DFT results

| formula | symmetry | theory | remark | total magnetic moment [μB per formula unit] |
|---|---|---|---|---|
| orthorhombic KMo2(PO4)3 | Pbcn | r2SCAN+U | the magnetic order is undecided | 0.00 |
| tetragonal Ti3Zn2Ge | P4/mmm | r²SCAN | another spin order may be lower | 1.22 |
| Ba4SbI5 | Cmmm | r2SCAN+rVV10 | - | 0.00 |
| Cu3AsSe3S | Cm | r²SCAN | - | 0.00 |
| L12 NiPt3 | Pm-3m | LDA (VWN) | doubtful; other calculations of this phase find no net moment | 1.14 |
| orthorhombic Y4B | Pmmn | r²SCAN | the magnetic order is undecided | 2.0 |
| hexagonal Sc7P3 | P63mc | GGA-PBEsol | - | 0.00 |
| Ni3CdN | Pm-3m | r²SCAN | - | 0.00 |
| TaAlCo3Cu | R3m | GGA-PBEsol | another spin order may be lower | 1.47 |
| monoclinic FeAl(AsO4)2 | C2/m | r2SCAN+U | - | 0.00 |
| CuGeF4 | C2/c | PBEsol+U | another spin order may be lower | 1.00 |
| monoclinic PtGe11O24 | C2 | r2SCANh | - | 0.00 |
| Pt3Ni2Au | P4/mmm | v2-sregTM | - | 2.56 |
| monoclinic ZnVO3F | C2/m | r2SCAN+rVV10 | - | 0.00 |
| orthorhombic PtSi | Pnma | GGA-PBE | - | 0.00 |
| monoclinic PtWSe3 | P21 | r2SCAN+rVV10 | - | 0.00 |